DFT results

DFT-LDA run on Hf3S [No. 182] finished: C33 = 185.6 GPa, C44 = 48.58 GPa, ν_H = 0.361, longitudinal wave velocity of the polycrystalline aggregate = 4.160 km/s, transverse elastic wave velocity in the polycrystal = 1.940 km/s, Debye temperature from elastic constants = 241.5 K